Calculated properties

Formula	Space group	Functional	Result
melilite-type Eu2MnSi2O7	-	PBEsol+U	electronic permittivity 3.25; ionic permittivity 7.10; refractive index 1.80; birefringence 0.010; reflectance below the gap 0.082; electronic polarisability 17.4 Å³ per formula unit
Zr3N2	P-3m1, No. 164	DFT (r2SCAN)	interband ε2 (3 eV) 9.5; interband ε2 (5 eV) 5.6
wolframite-type GaTaO4	-	DFT (r2SCAN)	rms displacement at 298 K (O, a) 0.069 Å; rms displacement at 298 K (O, b) 0.070 Å; rms displacement at 298 K (O, c) 0.067 Å
RhPd4In5	P4/mmm, No. 123	DFT (r2SCAN)	colour CIELAB (L*) 70; colour CIELAB (a*) 9; colour CIELAB (b*) 1; colour CIELAB (C*) 9